Computed values

VSe2 (R3m), sheet, 1 layer by PBEsol+DMFT -> electronic heat capacity coefficient γ 15.429 mJ/(mol K²)
anti-CdI2-type Ti2O (P-3m1) by PBEsol+DMFT -> electronic heat capacity coefficient γ 2.940 mJ/(mol K²)
VSn₃S₄Te₄ (C2) by PBEsol+DMFT -> electronic heat capacity coefficient γ 36.22 mJ/(mol K²)
IrRu2 (I4/mmm), on the lattice of IrPt2 by PBEsol+DMFT -> electronic heat capacity coefficient γ 8.757 mJ/(mol K²)
Pd₂Sn₄Sb (0001) (R3̄m), 9.5 Å thick film by PBEsol+DMFT (remark: doubtful: the k-mesh, or the interpolation on it, may be too coarse) -> electronic heat capacity coefficient γ 10.206 mJ/(mol K²)
Sr₂IrRuFe₂Ge₄ (C222) by PBEsol+DMFT -> electronic heat capacity coefficient γ 47.76 mJ/(mol K²)
CaNi₄Si₆ (001) (I4̄2m), 4.2 Å thick film by PBEsol+DMFT -> electronic heat capacity coefficient γ 16.98 mJ/(mol K²)
Rh₂NiAl (110) (Fm3̄m), 6.2 Å thick film by PBEsol+DMFT -> electronic heat capacity coefficient γ 30.592 mJ/(mol K²)
TiCu₃ (Pm3̄m) by PBEsol+DMFT -> electronic heat capacity coefficient γ 24.536 mJ/(mol K²)
WPd2Au (R-3m) by PBEsol+DMFT -> electronic heat capacity coefficient γ 7.380 mJ/(mol K²)
MoWB (P4/mbm), superlattice with a 1 + 1 repeat by PBEsol+DMFT -> electronic heat capacity coefficient γ 5.070 mJ/(mol K²)
VCo2Al (Fm-3m) by PBEsol+DMFT -> electronic heat capacity coefficient γ 39.024 mJ/(mol K²)